{"formula": "orthorhombic niobium gold boride NbAuB", "sg": "Cmcm, No. 63", "xc": "r²SCAN", "absorption cross section per particle volume (C_abs/V) for a small sphere immersed in water, 400 to 700 nm [μm²/μm³]": 14, "absorption cross section per particle volume (C_abs/V) for a small sphere immersed in water, 700 to 1350 nm [μm²/μm³]": 5.2}
{"formula": "La3Nb2N6", "sg": "I4/mmm", "xc": "r²SCAN", "absorption cross section per particle volume (C_abs/V) for a small sphere immersed in water, 400 to 700 nm [μm²/μm³]": 5.1, "absorption cross section per particle volume (C_abs/V) for a small sphere immersed in water, 700 to 1350 nm [μm²/μm³]": 8.8}
{"formula": "Cu2PSe3", "sg": "Imm2", "xc": "r²SCAN", "absorption cross section per particle volume (C_abs/V) for a small sphere immersed in water, 400 to 700 nm [μm²/μm³]": 11, "absorption cross section per particle volume (C_abs/V) for a small sphere immersed in water, 700 to 1350 nm [μm²/μm³]": 4.8}
{"formula": "tetragonal strontium copper bismuth arsenide SrCuBiAs", "sg": "P4/nmm, No. 129", "xc": "r2SCAN+rVV10", "absorption cross section per particle volume (C_abs/V) for a small sphere immersed in water, 400 to 700 nm [μm²/μm³]": 26, "absorption cross section per particle volume (C_abs/V) for a small sphere immersed in water, 700 to 1350 nm [μm²/μm³]": 3.7}
{"formula": "Ta4WGeB2", "sg": "I4/mcm", "xc": "r²SCAN", "absorption cross section per particle volume (C_abs/V) for a small sphere immersed in water, 400 to 700 nm [μm²/μm³]": 12, "absorption cross section per particle volume (C_abs/V) for a small sphere immersed in water, 700 to 1350 nm [μm²/μm³]": 4.9}
{"formula": "cubic intermetallic ZrNiIrIn", "sg": "F-43m, No. 216", "xc": "r²SCAN", "absorption cross section per particle volume (C_abs/V) for a small sphere immersed in water, 400 to 700 nm [μm²/μm³]": 10, "absorption cross section per particle volume (C_abs/V) for a small sphere immersed in water, 700 to 1350 nm [μm²/μm³]": 6.5}
{"formula": "ZrAl2Ge", "sg": "I4/mmm", "xc": "r²SCAN", "absorption cross section per particle volume (C_abs/V) for a small sphere immersed in water, 400 to 700 nm [μm²/μm³]": 8.0, "absorption cross section per particle volume (C_abs/V) for a small sphere immersed in water, 700 to 1350 nm [μm²/μm³]": 3.4}
{"formula": "orthorhombic intermetallic Ca2MgZn2", "sg": "Immm, No. 71", "xc": "r²SCAN", "absorption cross section per particle volume (C_abs/V) for a small sphere immersed in water, 400 to 700 nm [μm²/μm³]": 33, "absorption cross section per particle volume (C_abs/V) for a small sphere immersed in water, 700 to 1350 nm [μm²/μm³]": 3.4}
{"formula": "tetragonal intermetallic Ca3Pt2Ag", "sg": "P4/mmm, No. 123", "xc": "r²SCAN", "absorption cross section per particle volume (C_abs/V) for a small sphere immersed in water, 400 to 700 nm [μm²/μm³]": 34, "absorption cross section per particle volume (C_abs/V) for a small sphere immersed in water, 700 to 1350 nm [μm²/μm³]": 3.9}
{"formula": "hexagonal Ta4C2AsP", "sg": "P-6m2, No. 187", "xc": "r²SCAN", "absorption cross section per particle volume (C_abs/V) for a small sphere immersed in water, 400 to 700 nm [μm²/μm³]": 14, "absorption cross section per particle volume (C_abs/V) for a small sphere immersed in water, 700 to 1350 nm [μm²/μm³]": 5.2}
{"formula": "tetragonal calcium rhodium gallium germanide Ca2Rh3GaGe4", "sg": "P-4m2, No. 115", "xc": "r²SCAN", "absorption cross section per particle volume (C_abs/V) for a small sphere immersed in water, 400 to 700 nm [μm²/μm³]": 26, "absorption cross section per particle volume (C_abs/V) for a small sphere immersed in water, 700 to 1350 nm [μm²/μm³]": 5.2}
{"formula": "trigonal yttrium nickel phosphide Y2Ni12P7", "sg": "P-3, No. 147", "xc": "r²SCAN", "absorption cross section per particle volume (C_abs/V) for a small sphere immersed in water, 400 to 700 nm [μm²/μm³]": 18, "absorption cross section per particle volume (C_abs/V) for a small sphere immersed in water, 700 to 1350 nm [μm²/μm³]": 6.0}
{"formula": "La2Ni2Sn3", "sg": "Cmcm", "xc": "r²SCAN", "absorption cross section per particle volume (C_abs/V) for a small sphere immersed in water, 400 to 700 nm [μm²/μm³]": 14, "absorption cross section per particle volume (C_abs/V) for a small sphere immersed in water, 700 to 1350 nm [μm²/μm³]": 5.2}
{"formula": "tetragonal yttrium indium germanide Y3In4Ge", "sg": "I4/mcm, No. 140", "xc": "r²SCAN", "absorption cross section per particle volume (C_abs/V) for a small sphere immersed in water, 400 to 700 nm [μm²/μm³]": 16, "absorption cross section per particle volume (C_abs/V) for a small sphere immersed in water, 700 to 1350 nm [μm²/μm³]": 5.3}
{"formula": "tetragonal intermetallic TiPdCd", "sg": "P4/nmm, No. 129", "xc": "r²SCAN", "absorption cross section per particle volume (C_abs/V) for a small sphere immersed in water, 400 to 700 nm [μm²/μm³]": 16, "absorption cross section per particle volume (C_abs/V) for a small sphere immersed in water, 700 to 1350 nm [μm²/μm³]": 4.3}
{"formula": "Ca2Pt4Zn3Ga", "sg": "P-4m2", "xc": "r²SCAN", "absorption cross section per particle volume (C_abs/V) for a small sphere immersed in water, 400 to 700 nm [μm²/μm³]": 22, "absorption cross section per particle volume (C_abs/V) for a small sphere immersed in water, 700 to 1350 nm [μm²/μm³]": 4.4}